Task: estimate the r²SCAN result for Sc3CuSi2 (Pnma).
Answer: weight gain in the first step of nickel uptake 28.8 %